Calculated properties

With r²SCAN+SOC, we obtain for electrons in orthorhombic GeS (Pnma) a Seebeck coefficient α for a doping density of 1e+18/cm³ at 900 K of -700 μV/K, a Seebeck coefficient α for a doping density of 1e+19/cm³ at 900 K of -504 μV/K, a Seebeck coefficient α for a doping density of 1e+20/cm³ at 900 K of -309 μV/K and a Seebeck coefficient α for a doping density of 1e+21/cm³ at 900 K of -131 μV/K. Calculations on free holes in Ruddlesden–Popper Ba$_{3}$Zr$_{2}$O$_{7}$ with HSE06+SOC yield a Seebeck coefficient α for a doping density of 1e+18/cm³ at 900 K of 870 μV/K, a Seebeck coefficient α for a doping density of 1e+19/cm³ at 900 K of 672 μV/K, a Seebeck coefficient α for a doping density of 1e+20/cm³ at 900 K of 473 μV/K and a Seebeck coefficient α for a doping density of 1e+21/cm³ at 900 K of 276 μV/K. Calculations on conduction-band electrons in Sc$_{2}$SiO$_{4}$(CO$_{3}$) (No. 2) with HSE06+SOC yield a Seebeck coefficient α for a doping density of 1e+18/cm³ at 900 K of -797 μV/K, a Seebeck coefficient α for a doping density of 1e+19/cm³ at 900 K of -598 μV/K, a Seebeck coefficient α for a doping density of 1e+20/cm³ at 900 K of -400 μV/K and a Seebeck coefficient α for a doping density of 1e+21/cm³ at 900 K of -200 μV/K. With r²SCAN+SOC, we obtain for free holes in BaC$_{2}$O$_{2}$N$_{2}$ (No. 167) (remark: The holes are so heavy that they may hop rather than move in bands, which the calculation assumes) a Seebeck coefficient α for a doping density of 1e+18/cm³ at 900 K of 868 μV/K, a Seebeck coefficient α for a doping density of 1e+19/cm³ at 900 K of 670 μV/K, a Seebeck coefficient α for a doping density of 1e+20/cm³ at 900 K of 472 μV/K and a Seebeck coefficient α for a doping density of 1e+21/cm³ at 900 K of 273 μV/K. With r²SCAN+SOC, we obtain for free holes in TlH$_{2}$PO$_{3}$ (No. 33) a Seebeck coefficient α for a doping density of 1e+18/cm³ at 900 K of 755 μV/K, a Seebeck coefficient α for a doping density of 1e+19/cm³ at 900 K of 557 μV/K, a Seebeck coefficient α for a doping density of 1e+20/cm³ at 900 K of 358 μV/K and a Seebeck coefficient α for a doping density of 1e+21/cm³ at 900 K of 157 μV/K. Calculations on CB electrons in Ag2HgSnTe2Se2 (C2, No. 5) with r²SCAN+SOC (remark: The undoped crystal's own electrons and holes change the coefficient by 10 μV/K or more up to 10¹⁸ per cm³ at 300 K, up to 10¹⁹ at 600 K and up to 10¹⁹ at 900 K, and the second set's often at heavier doping and lower temperature too. Those values hang on the gap, and on giving electrons and holes the same relaxation time. r2SCAN usually makes a gap too narrow. HSE06 gives these bands a gap of 0.32 eV) yield a Seebeck coefficient α for a doping density of 1e+18/cm³ at 900 K of -95 μV/K, a Seebeck coefficient α for a doping density of 1e+19/cm³ at 900 K of -128 μV/K and a Seebeck coefficient α for a doping density of 1e+20/cm³ at 900 K of -142 μV/K. Calculations on free holes in Sr$_{5}$P$_{4}$ (No. 64) with r²SCAN+SOC (remark: The undoped crystal's own electrons and holes change the coefficient by 10 μV/K or more up to 10¹⁸ per cm³ at 900 K, and the second set's often at heavier doping and lower temperature too. Those values hang on the gap, and on giving electrons and holes the same relaxation time. r2SCAN usually makes a gap too narrow. HSE06 gives these bands a gap of 1.49 eV) yield a Seebeck coefficient α for a doping density of 1e+18/cm³ at 900 K of 384 μV/K, a Seebeck coefficient α for a doping density of 1e+19/cm³ at 900 K of 444 μV/K, a Seebeck coefficient α for a doping density of 1e+20/cm³ at 900 K of 252 μV/K and a Seebeck coefficient α for a doping density of 1e+21/cm³ at 900 K of 78 μV/K. Calculations on free holes in L12 TiPt$_{3}$ with HSE06+SOC yield a Seebeck coefficient α for a doping density of 1e+18/cm³ at 900 K of -32 μV/K, a Seebeck coefficient α for a doping density of 1e+19/cm³ at 900 K of -32 μV/K, a Seebeck coefficient α for a doping density of 1e+20/cm³ at 900 K of -30 μV/K and a Seebeck coefficient α for a doping density of 1e+21/cm³ at 900 K of 3 μV/K. With HSE06+SOC, we obtain for conduction-band electrons in Sr$_{2}$MgCrN$_{4}$ (No. 59) a Seebeck coefficient α for a doping density of 1e+18/cm³ at 900 K of -690 μV/K, a Seebeck coefficient α for a doping density of 1e+19/cm³ at 900 K of -492 μV/K, a Seebeck coefficient α for a doping density of 1e+20/cm³ at 900 K of -295 μV/K and a Seebeck coefficient α for a doping density of 1e+21/cm³ at 900 K of -113 μV/K. Calculations on free holes in Sr$_{5}$Bi$_{2}$O$_{2}$ (No. 123) with HSE06+SOC yield a Seebeck coefficient α for a doping density of 1e+18/cm³ at 900 K of 352 μV/K, a Seebeck coefficient α for a doping density of 1e+19/cm³ at 900 K of 304 μV/K and a Seebeck coefficient α for a doping density of 1e+20/cm³ at 900 K of 152 μV/K. With r²SCAN+SOC, we obtain for free holes in SnN$_{2}$S$_{2}$ (No. 12) a Seebeck coefficient α for a doping density of 1e+18/cm³ at 900 K of 792 μV/K, a Seebeck coefficient α for a doping density of 1e+19/cm³ at 900 K of 594 μV/K, a Seebeck coefficient α for a doping density of 1e+20/cm³ at 900 K of 395 μV/K and a Seebeck coefficient α for a doping density of 1e+21/cm³ at 900 K of 198 μV/K. Calculations on holes in K2PbBe2F8 (R-3m) with HSE06+SOC yield a Seebeck coefficient α for a doping density of 1e+18/cm³ at 900 K of 829 μV/K, a Seebeck coefficient α for a doping density of 1e+19/cm³ at 900 K of 631 μV/K, a Seebeck coefficient α for a doping density of 1e+20/cm³ at 900 K of 432 μV/K and a Seebeck coefficient α for a doping density of 1e+21/cm³ at 900 K of 230 μV/K. Calculations on holes in AgB4O6F (C2) with HSE06+SOC (remark: The holes are so heavy that they may hop rather than move in bands, which the calculation assumes) yield a Seebeck coefficient α for a doping density of 1e+18/cm³ at 900 K of 845 μV/K, a Seebeck coefficient α for a doping density of 1e+19/cm³ at 900 K of 647 μV/K, a Seebeck coefficient α for a doping density of 1e+20/cm³ at 900 K of 448 μV/K and a Seebeck coefficient α for a doping density of 1e+21/cm³ at 900 K of 246 μV/K. Calculations on free holes in Ba$_{2}$SrO$_{3}$ (No. 71) with HSE06+SOC yield a Seebeck coefficient α for a doping density of 1e+18/cm³ at 900 K of 796 μV/K, a Seebeck coefficient α for a doping density of 1e+19/cm³ at 900 K of 598 μV/K, a Seebeck coefficient α for a doping density of 1e+20/cm³ at 900 K of 400 μV/K and a Seebeck coefficient α for a doping density of 1e+21/cm³ at 900 K of 204 μV/K. With HSE06+SOC, we obtain for conduction-band electrons in HfZrO$_{4}$ (No. 88) a Seebeck coefficient α for a doping density of 1e+18/cm³ at 900 K of -720 μV/K, a Seebeck coefficient α for a doping density of 1e+19/cm³ at 900 K of -522 μV/K, a Seebeck coefficient α for a doping density of 1e+20/cm³ at 900 K of -332 μV/K and a Seebeck coefficient α for a doping density of 1e+21/cm³ at 900 K of -178 μV/K. Calculations on conduction-band electrons in CdAl$_{4}$O$_{7}$ (No. 15) with r²SCAN+SOC yield a Seebeck coefficient α for a doping density of 1e+18/cm³ at 900 K of -526 μV/K, a Seebeck coefficient α for a doping density of 1e+19/cm³ at 900 K of -330 μV/K and a Seebeck coefficient α for a doping density of 1e+20/cm³ at 900 K of -150 μV/K.